When a Sb(Ti) center in trigonal ScTiSbO6 [P-31c, no. 163] is calculated with DD-RSH-CAM (remark: further charges may be stable), the transition level above valence band (+1/0) is 4.21 eV.
When a Nd(Ta) center in γ-TaON (crystallographic site 4i, (x, y, z) = (0.1, 0, 0.21)) is calculated with hybrid DFT (HSE06) (remark: further charges may be stable; 4f levels left out), the transition level above valence band (+1/0) is 1.01 eV, the transition level below conduction band (+1/0) is 2.36 eV, the transition level above valence band (0/-2) is 1.60 eV and the transition level below conduction band (0/-2) is 1.78 eV.
When a V(Ti) center in monoclinic bismuth titanium oxide (Bi2Ti4O11) [C2/c, no. 15] (8f site, fractional coordinates 0.15, 0.26, 0.02) is calculated with hybrid DFT (HSE06) (remark: further charges may be stable), the transition level above valence band (+2/+1) is 1.18 eV, the transition level below conduction band (+2/+1) is 2.42 eV, the transition level above valence band (+1/-4) is 1.28 eV and the transition level below conduction band (+1/-4) is 2.32 eV.
We ran hybrid DFT (HSE06) on In vacancy in AgIn(SO4)2 [C2/m] (remark: further charges may be stable) and found that its transition level above valence band (-2/-3) is 1.43 eV and its transition level below conduction band (-2/-3) is 2.88 eV.
We ran hybrid DFT (HSE06) on the Ge(Zr)–Ga(Zr) center in m-ZrO2 (remark: a level of Ga_Zr–Ge_Zr may be missing) and found that its transition level above valence band (0/-1) is 0.87 eV, its transition level below conduction band (0/-1) is 4.33 eV, its transition level above valence band (-1/-3) is 3.88 eV and its transition level below conduction band (-1/-3) is 1.32 eV.
We ran r2SCAN with HSE06 band edges on a H(i) center in triclinic indium gallium oxide (InGa3O6) [P-1, no. 2] and found that its transition level above valence band (+1/0) is 3.73 eV and its transition level below conduction band (+1/0) is 0.03 eV.
When the La(Hf)–Al(Hf) center in hafnium zirconium oxide (HfZrO4) [Pc, no. 7] (ordered alloy) is calculated with DFT (r2SCAN) (remark: the host may rearrange around Al_Hf–La_Hf(+1); the host may rearrange around Al_Hf–La_Hf(0)), the transition level above valence band (+1/0) is -0.20 eV.
We ran r2SCAN with HSE06 band edges on a W(Sb) center in monoclinic AgGeSbO5 [C2/c, no. 15] (remark: further charges may be stable) and found that its transition level above valence band (+1/0) is 2.06 eV and its transition level below conduction band (+1/0) is 0.04 eV.
We ran DD-RSH-CAM on a C(O) center in orthorhombic ZnSeO3 [Pnma, no. 62] (8d: 0.19, 0.08, 0.37) (remark: further charges may be stable) and found that its transition level above valence band (-1/-2) is 3.79 eV and its transition level below conduction band (-1/-2) is 2.53 eV.
We ran DD-RSH-CAM on a H(i) center in sulvanite-type Cu3NbS4 (remark: further charges may be stable) and found that its transition level above valence band (+1/-1) is 2.07 eV and its transition level below conduction band (+1/-1) is 1.16 eV.
When interstitial Bi in CaBi2O4 [C2/m] is calculated with DD-RSH-CAM (remark: further charges may be stable), the transition level above valence band (+3/-1) is 3.27 eV, the transition level below conduction band (+3/-1) is 0.53 eV, the transition level above valence band (-1/-2) is 3.29 eV, the transition level below conduction band (-1/-2) is 0.51 eV, the transition level above valence band (-2/-3) is 3.38 eV and the transition level below conduction band (-2/-3) is 0.41 eV.
When the O(i)–Si(Hf) center in orthorhombic hafnium oxide (HfO2) [Pca21, no. 29] is calculated with PBE0, the transition level above valence band (+2/+1) is 1.47 eV, the transition level above valence band (+1/0) is 1.59 eV and the transition level above valence band (0/-2) is 2.71 eV.
When Zr on Bi's site in CsBiF6 [R-3] is calculated with DD-RSH-CAM, the transition level above valence band (+1/0) is 4.13 eV, the transition level below conduction band (+1/0) is 4.94 eV, the transition level above valence band (0/-1) is 5.12 eV and the transition level below conduction band (0/-1) is 3.95 eV.
When an In(Bi) center in perovskite BiInO3 [Pna21, no. 33] is calculated with r2SCAN with HSE06 band edges (remark: further charges may be stable), the transition level above valence band (0/-2) is 3.16 eV and the transition level below conduction band (0/-2) is 1.02 eV.
When the F(i)–Ti(Si) center in 4H-SiC is calculated with hybrid DFT (HSE06), the transition level above valence band (+1/-1) is 1.26 eV and the transition level below conduction band (+1/-1) is 1.89 eV.
We ran r2SCAN with HSE06 band edges on a W(Ge) center in zinc-blende GeSi (remark: further charges may be stable) and found that its transition level above valence band (0/-1) is 0.76 eV, its transition level below conduction band (0/-1) is 0.34 eV and its transition level below conduction band (-1/-2) is 0.05 eV.
We ran hybrid DFT (HSE06) on N on Se's site in Ge2TeSe [Pm] and found that its transition level above valence band (0/-1) is 0.00 eV and its transition level below conduction band (0/-1) is 0.20 eV.
When a Ta(i) center in rutile TiO2 is calculated with hybrid DFT (HSE06), the transition level above valence band (+5/+4) is 3.02 eV and the transition level below conduction band (+5/+4) is 0.38 eV.
We ran r2SCAN with HSE06 band edges on Bi vacancy in BiPO4 [P21/m] and found that its transition level above valence band (-2/-3) is 2.13 eV and its transition level below conduction band (-2/-3) is 3.16 eV.
When a F(O) center in normal spinel Mg2TiO4 is calculated with hybrid DFT (HSE06), the transition level above valence band (+1/0) is 4.37 eV, the transition level below conduction band (+1/0) is 1.93 eV, the transition level above valence band (0/-1) is 5.45 eV and the transition level below conduction band (0/-1) is 0.85 eV.
When an O(As) center in tetragonal AgIn2AsS2 [I-4m2, no. 119] is calculated with hybrid DFT (HSE06), the transition level above valence band (+1/0) is 0.80 eV and the transition level below conduction band (+1/0) is 0.00 eV.
We ran hybrid DFT (HSE06) on P on Se's site in BaSe2 [C2/c] and found that its transition level above valence band (+1/0) is 0.14 eV, its transition level below conduction band (+1/0) is 1.50 eV, its transition level above valence band (0/-1) is 1.26 eV and its transition level below conduction band (0/-1) is 0.38 eV.
We ran hybrid DFT (HSE06) on vanadium incorporated on the aluminum sublattice in hexagonal BaAl(BO3)F2 [P-62c, no. 190] and found that its transition level above valence band (-1/-2) is 8.18 eV and its transition level below conduction band (-1/-2) is 0.12 eV.
We ran hybrid DFT (HSE06) on a Li(Ca) center in rhombohedral alite (Ca3SiO5) (on the 9b lattice site at 0.18, 0.82, 0.55) (remark: further charges may be stable; The perfect crystal gains by a distortion that a defect or a carrier set off in another calculation, so it is probably unstable at 0 K, and these numbers are for the undistorted form) and found that its transition level above valence band (0/-1) is 0.88 eV and its transition level below conduction band (0/-1) is 3.94 eV.